Computed values

formula & space group & case & functional & frequency below which heat is carried in 100 nm grains (50%) [cm-1] & frequency below which heat is carried in 100 nm grains (90%) [cm-1] \\
\hline
trigonal CaSnWO$_6$ & No. 163 & at 300 kelvin & r2SCAN meta-GGA & 67 & 212 \\